Within DFT-r2SCAN, Ba2MgIr2Ga (Ibam) is found to have a density of states at the Fermi level of 0.35 per eV per atom.

InGaTeSe (P3m1) was studied in r2SCAN+rVV10, where its d<sub>NN</sub>(Ga–Se) equals 2.56 angstrom, its d<sub>NN</sub>(In–Ga) equals 2.60 angstrom and its d<sub>NN</sub>(In–Te) equals 2.78 angstrom.